Computed values

Compound  Space group  Theory  Bulk modulus [GPa]  measured
LiSc2O3  Cmmm  r²SCAN  175  -
Mg<sub>2</sub>MnTi<sub>2</sub>S<sub>6</sub>  C2/m  r²SCAN  73  -
Mg7Al22O40  Cm  r²SCAN  202  -
chalcopyrite AgGaSe<sub>2</sub>  -  PBE0  56  bulk modulus = 59.8 GPa (chalcopyrite)